Calculated properties

## C2ClNO [P-1], at 6 GPa
HSE06+D3(BJ) results
remark: without LO-TO splitting
highest-frequency Γ mode without LO–TO splitting: 2386 cm-1

## monoclinic LaYTl2S4 [#10], biaxial ε_∥ = +2.4%, (001) plane
PBEsol results
softest optical mode frequency at q = 0 (negative if unstable): 34.02 cm-1
mean electronic dielectric constant ε_∞: 7.323
polarization-averaged long-wavelength refractive index: 2.706

## orthorhombic Ti3Sn [#63]
r2SCAN results
∂P_a/∂T at constant strain at 300 K: 4.3 MPa/K
thermal pressure coefficient along the b axis at 300 K: 2.2 MPa/K
c-axis thermal pressure coefficient at 300 K: 3.4 MPa/K

## orthorhombic In2CrWO8 [#65]
r²SCAN+U results
bulk/shear modulus ratio: 2.38
speed of sound (longitudinal): 6.59 km/s
transverse speed of sound: 3.42 km/s
average sound velocity: 3.82 km/s
Debye characteristic temperature: 501 K
κ_ph,min: 1.4 W/m·K

## rhombohedral YGaB2O6 [#148]
mBEEF results
computed energy band gap: 5.8 eV

## hexagonal LaPtAs [#187]
RPA@r²SCAN results
formation energy: -1.4 eV per atom

## orthorhombic PdPtZn3 [#63]
r2SCAN results
palladium 4d occupation number per atom: 9.6
normalized first moment of the occupied Pd 4d projected density of states about E_F: -3.27 eV
platinum 5d occupation number per atom: 9.4
normalized first moment of the occupied Pt 5d projected density of states about E_F: -3.45 eV
zinc 3d occupation number per atom: 10
normalized first moment of the occupied Zn 3d projected density of states about E_F: -7.59 eV

## I4/mcm CuAl2(211) on Fm-3m Cu(100), fit 2
r²SCAN+rVV10 results
work of separation: 3.21 J m-2
minimum atom–atom distance between film and substrate: 2.32 Å
work function of CuAl2 minus that of Cu: -0.386 eV

## trigonal CsScCdBr6 [#149], constrained to the CsScCdCl6 lattice
evGW0@r²SCAN results
computed energy band gap: 6.3 eV

## tetragonal Ti4NiGe3 [#140]
r2SCAN results
Drude plasma energy ħΩ_p: 2.48 eV
Fermi velocity v_F (rms): 2.30 ×10⁵ m/s
ρ·λ: 21.1 ×10⁻¹⁶ Ω m²
min. plasma freq.: 2.22 eV
Drude plasma energy (maximum over directions): 2.94 eV
ρ_0λ along the best axis: 16.2 ×10⁻¹⁶ Ω m²

## cubic pyrochlore Bi2Ti2O7
GW (G0W0@r²SCAN) results
computed energy band gap: 4.1 eV
observed: band gap 2.9 eV (powder)

## V3Ni12Zn [P4/mmm]
r2SCAN results
maximum local spin magnetic moment μ_spin within a sphere: 0.96 μB

## tetragonal ZrTi2Ga5 [#139]
r2SCAN results
zirconium 4d occupation number per atom: 3.3
normalized first moment of the occupied Zr 4d projected density of states about E_F: -2.56 eV
titanium 3d occupation number per atom: 3.0
normalized first moment of the occupied Ti 3d projected density of states about E_F: -1.54 eV
gallium 4s occupation number per atom: 1.1
normalized first moment of the occupied Ga 4s projected density of states about E_F: -6.79 eV

## monoclinic SrCaCuF6 [#15]
r²SCAN+U results
net magnetization: 0.1 μB/atom

## orthorhombic Sc5Ir6Al [#71]
r2SCAN results
energy width ΔE of the hyperbolic window: 0.00 eV
mean ε2 over 800–2500 nm (interband only, no Drude term): 68

## rhombohedral Na4Mn3TaS8 [#166]
r2SCAN results
density of states at the Fermi level with spin-orbit coupling: 0.33 per eV per atom
cohesive energy including spin-orbit coupling: 4.02 eV per atom

## tetragonal In2AlSb3 [#119]
r²SCAN+rVV10 and r²SCAN results
Fröhlich coupling constant α for electrons: 0.049
electron polaron stabilization energy: 1.2 meV
polaronic electron mass: 0.047 m_e
hole Fröhlich coupling constant: 0.112
hole-polaron binding energy E_b: 2.8 meV
polaron effective mass m_p* (holes): 0.26 m_e

## monoclinic Rb2InLuS4 [#10]
SCAN results
computed energy band gap: 1.9 eV

## orthorhombic Fe5O7F3 [#31]
r²SCAN+U shifted to the HSE06 gap results
index of refraction for a-polarized light (589 nm): 2.84
refractive index n_b at 589 nm: 3.11
refractive index at 589 nm for light polarized along c: 3.06

## tetragonal Zr2RhIr3Si4 [#115]
r2SCAN results
imaginary dielectric function ε_2 (interband only) at 0.5 eV: 52
imaginary dielectric function ε_2 (interband only) at 0.75 eV: 30
imaginary dielectric function ε_2 (interband only) at 1 eV: 21
imaginary dielectric function ε_2 (interband only) at 1.25 eV: 24
imaginary dielectric function ε_2 (interband only) at 1.5 eV: 20
imaginary dielectric function ε_2 (interband only) at 2 eV: 16

## tetragonal LaMg4Pd2 [#136]
r2SCAN results
unscreened Drude plasma energy: 4.03 eV
minimum Drude plasma frequency over polarization directions: 3.54 eV
lowest plasmon energy: 10.44 eV
−Re(ε)/Im(ε) at a wavelength of 633 nm: 0.54
percentage of solar radiation absorbed by an opaque slab: 33 %
daylight transmittance of a 10 nm film: 30 %

## tetragonal KNaCdTe2 [#119]
r2SCAN results
maximum zone-centre vibrational frequency of the computational cell: 219.7 cm-1

## Mg2Zr3Au3 [P63/mcm]
r2SCAN results
ε′(633 nm): -9.7
imaginary permittivity ε″ at 633 nm: 29

## tetragonal Rh5GaP [#123]
AM05 results
DOS within ~0.2 eV of E_F: 0.780 states/eV per atom

## orthorhombic Y2ScSe3 [#71]
r2SCAN results
imaginary dielectric function ε_2 (interband only) at 0.5 eV: 13
imaginary dielectric function ε_2 (interband only) at 0.75 eV: 4.6
imaginary dielectric function ε_2 (interband only) at 1 eV: 2.9
imaginary dielectric function ε_2 (interband only) at 1.25 eV: 2.4
imaginary dielectric function ε_2 (interband only) at 1.5 eV: 2.4
imaginary dielectric function ε_2 (interband only) at 2 eV: 2.6

## tetragonal Li2AgSbS4 [#82]
r2SCAN results
in-plane (ab) electron effective mass: 0.53 m_e
electron mass parallel to the c-axis: 0.64 m_e

## BaMg2F6 [P4/mmm]
r²SCAN+SOC results
valence-band spin splitting: 0.00 meV
valence-band spin-splitting constant: 0.00 eV Å
spin-orbit-induced spin splitting in the conduction band: 0.00 meV
CB spin-splitting coefficient α: 0.00 eV Å

## Rb2Cu2TiS4 [P42/mcm], interstitial S
r²SCAN with HSE06 band edges results
number of unpaired electrons in the +1 charge state: 1
number of unpaired electrons in the 0 charge state: 0.00
number of unpaired electrons in the -1 charge state: 1

## orthorhombic HgCd2O3 [#44]
r²SCAN+SOC results
remark: The undoped crystal's own electrons and holes change the coefficient by 10 μV/K or more up to 10²⁰ per cm³ at 300 K, up to 10²⁰ at 600 K and up to 10²¹ at 900 K, and the second set's often at heavier doping and lower temperature too. Those values, of which some even have their sign reversed, hang on the gap, and on giving electrons and holes the same relaxation time. r2SCAN usually makes a gap too narrow. HSE06 gives these bands a gap of 0.29 eV
300 K conductivity-to-relaxation-time ratio (undoped): 0.88 ×10¹⁸ per Ω m s
600 K conductivity-to-relaxation-time ratio (undoped): 3.5 ×10¹⁸ per Ω m s
900 K conductivity-to-relaxation-time ratio (undoped): 6.7 ×10¹⁸ per Ω m s

## triclinic Te3SeO8(001)/cubic Ge(110) heterostructure, fit 2
r²SCAN+rVV10 with HSE06 band edges results
valence-band edge of Te3SeO8 above that of Ge: -3.01 eV
conduction-band edge of Te3SeO8 above that of Ge: 0.236 eV

## Co3Si4 [C2/m], (100) surface, ending in Si over Co
r2SCAN results
mean surface energy γ: 1.68 J m-2
average of the principal surface stresses (mean of both faces, tension positive): -0.2 N/m

## monoclinic NaZnSbS3 [#11]
r2SCAN results
r2SCAN band gap before spin-orbit correction: 1.94 eV